Calculated properties

Calculations on the (0001) surface of Na2BaS2 (P-3m1) with DFT-r2SCAN yield a surface energy σ of 0.29 J/m^2.